Simulation summary

[HSE06] zinc-blende CdTe (F-43m, no. 216), cadmium divacancy (remark: v_Cd–v_Cd can rearrange into a lower defect): metastable trap level E_t − E_v (−/2−) = 0.47 eV, metastable trap depth E_c − E_t (−/2−) = 1.04 eV